Q: What does hybrid DFT (HSE06) give for Ru3P2 (P-3m1)?
A: The unit cell volume is 67.30 Å³ and the number of formula units Z is 1.